Calculated properties

Crystal; Symmetry; Method; Shortest Fe nearest-neighbour distance [Å]; Distance from iron to the furthest atom in its first coordination sphere [Å]
monoclinic Co3FeCa2Si2P2; C2; r²SCAN; 2.187; 2.234